Computed values

## β-AlCo
RPBE results
conventional cell volume (Z = 1): 23.72 Å³

## monoclinic Ti₂Zr₃C₅ in C2/m
PET-OMAD-S (machine-learned potential) results
conventional cell volume: 233.0 Å³
number of formula units Z: 2
volume per atom: 11.65 Å³